Calculated properties

Q: What does DFT (r2SCAN) give for La<sub>4</sub>Au<sub>3</sub>O<sub>4</sub>Cl in Amm2?
A: The conventional cell volume is 495.4 Å³ and the number of formula units Z is 2.

Q: What does DFT (r2SCAN) give for NbCo<sub>2</sub>Ga in P4/mmm?
A: The cell volume V (4 atoms) is 50.69 Å³ and the volume per atom is 12.67 Å³.

Q: What does DFT-LDA give for Ge<sub>3</sub>Si<sub>3</sub>N<sub>8</sub> in R3?
A: The unit cell volume (hexagonal axes) is 430.9 Å³ and the number of formula units Z is 3.

Task: estimate the optB86b-vdW result for BiSb<sub>4</sub>Te<sub>7</sub> in P-3m1.
Answer: unit cell volume 392.6 Å³, number of formula units Z 1 and volume per atom 32.72 Å³

Task: estimate the r2SCAN+rVV10 result for NaSr<sub>2</sub>SbS<sub>4</sub> in Cm.
Answer: volume of the conventional unit cell (16 atoms) 420.2 Å³

Task: estimate the DFT (r2SCAN) result for ScNi<sub>2</sub>Al<sub>2</sub> in P4/nmm.
Answer: cell volume (10 atoms) 149.9 Å³

Task: estimate the DFT (r2SCAN) result for CaZrCo4P4 in P4/mmm.
Answer: unit-cell volume (10 atoms) 132.8 Å³

Q: What does PET-OMat-S (machine-learned potential) give for Sc<sub>2</sub>Te<sub>3</sub> in R-3c?
A: The conventional cell volume (hexagonal axes) is 921.1 Å³ and the number of atoms in the cell is 30.